r²SCANh run on Cs2LiInH6 [P-3m1] finished: computed direct gap E_g^dir = 2.91 eV, calculated density = 3.66 g/cc, decomposition energy (negative if stable) = 35 meV per atom
PBE run on B1 rubidium iodide, at 4 GPa finished: hole effective mass (harmonic mean over directions) = 0.794 mₑ
GFN1-xTB (tight binding) run on cubic aluminum phosphide finished: mean atomic volume = 21.5 Å³ per atom
r2SCAN run on Cs3NaSe2 [Cmcm] finished: mean atomic volume = 45.4 Å³ per atom
r2SCAN run on Cd5Te4Cl2 [C2/c], element: Cd finished: mean screening shift of the Cd 3d5/2 core level = 0.98 eV
r2SCAN run on Y3PdAg2In3 [P-62m] finished: formation energy = -0.64 eV atom⁻¹
PBEsol run on SiGe [P-3m1] finished: isotropic shear modulus μ (Hill approximation) = 52.59 GPa, VRH Young's modulus = 129.7 GPa, C11 = 158.2 GPa, C12 = 50.63 GPa, C13 = 31.32 GPa, C33 = 186.3 GPa
G0W0@HSE06 run on TiAs2O7 (titanium pyroarsenate) [C2], start: HSE06 finished: minimum direct energy gap E_g from HSE06-based G₀W₀ = 6.04 eV, excess of the smallest direct quasiparticle bandgap over the fundamental one in one-shot GW from HSE06 = 0.21 eV
r²SCAN+rVV10 run on KScTe2 [R-3m] finished: formation energy = -1.49 eV atom⁻¹
PBE+D3(BJ) run on SrSbSe2F [P4/nmm], sheet, 2 layers finished: cleaving energy = 0.63 J m-2
a learned potential, quasi-harmonic to first order, on a structure that the potential relaxed and DFT didn't run on CeCo2B6 [Immm] finished: average linear thermal expansion coefficient at room temperature (machine-learning potential) = 6.7 10⁻⁶/K, MLIP-predicted mean CLTE, 300 K to 1000 K = 8.6 10⁻⁶/K, thermodynamic Grüneisen parameter at room temperature computed with a machine-learned interatomic potential = 1.44, α_V K_T (300 K, ML potential) = 4.41 MPa/K, MLIP-predicted coefficient of thermal expansion α_a at room temperature = 7.2 10⁻⁶/K, linear thermal expansion coefficient along the b axis at room temperature from a machine-learned potential = 8.7 10⁻⁶/K
r²SCAN+rVV10 run on Ra2BeCl6 [Fm-3m] finished: calculated density = 5.10 g/cc, decomposition energy (negative if stable) = 76 meV per atom, cohesive energy of the solid = 4.16 eV atom⁻¹
PBE run on CuCr2O7 [C2/c] finished: mean atomic volume = 16.5 Å³ per atom
r2SCAN run on Lu3Y2AgAu4 [R-3m] finished: modulus of elasticity in shear = 35 GPa, Young's modulus (Y) = 94 GPa
r2SCAN run on Ti2Mo3S10 [P3m1] finished: net spin moment = 0.00 μB/atom
PBE run on (110)-oriented Ni2GeSi surface [Pmm2], 4.6 Å film finished: work function = 4.75 eV